When α-OsP4 (space group P21/c) is calculated with r2SCAN meta-GGA, the phonon entropy S<sub>ph</sub>(50 K) is 3.5 J/(mol K), the phonon entropy S<sub>ph</sub>(100 K) is 19.0 J/(mol K), the phonon entropy S<sub>ph</sub>(200 K) is 59.0 J/(mol K), the phonon entropy S<sub>ph</sub>(298 K) is 95.0 J/(mol K), the phonon entropy S<sub>ph</sub>(600 K) is 172.5 J/(mol K) and the phonon entropy S<sub>ph</sub>(1000 K) is 233.5 J/(mol K). When MoErO<sub>4</sub>Cl (space group C2/m, monoclinic) is calculated with r2SCAN meta-GGA, the phonon entropy S<sub>ph</sub>(50 K) is 17.5 J/(mol K), the phonon entropy S<sub>ph</sub>(100 K) is 55.3 J/(mol K), the phonon entropy S<sub>ph</sub>(200 K) is 123.2 J/(mol K), the phonon entropy S<sub>ph</sub>(298 K) is 174.3 J/(mol K), the phonon entropy S<sub>ph</sub>(600 K) is 279.3 J/(mol K) and the phonon entropy S<sub>ph</sub>(1000 K) is 364.0 J/(mol K). We ran r2SCAN meta-GGA on W<sub>3</sub>Ta<sub>5</sub> (space group P4/mmm, tetragonal) and found that its phonon entropy S<sub>ph</sub>(50 K) is 26.4 J/(mol K), its phonon entropy S<sub>ph</sub>(100 K) is 98.4 J/(mol K), its phonon entropy S<sub>ph</sub>(200 K) is 212.8 J/(mol K), its phonon entropy S<sub>ph</sub>(298 K) is 287.2 J/(mol K), its phonon entropy S<sub>ph</sub>(600 K) is 424.0 J/(mol K) and its phonon entropy S<sub>ph</sub>(1000 K) is 524.8 J/(mol K). When CdSmCsSe<sub>3</sub> (space group Cmcm, orthorhombic) is calculated with r2SCAN+rVV10, the phonon entropy S<sub>ph</sub>(50 K) is 51.0 J/(mol K), the phonon entropy S<sub>ph</sub>(100 K) is 119.4 J/(mol K), the phonon entropy S<sub>ph</sub>(200 K) is 210.6 J/(mol K), the phonon entropy S<sub>ph</sub>(298 K) is 267.6 J/(mol K), the phonon entropy S<sub>ph</sub>(600 K) is 370.8 J/(mol K) and the phonon entropy S<sub>ph</sub>(1000 K) is 447.0 J/(mol K).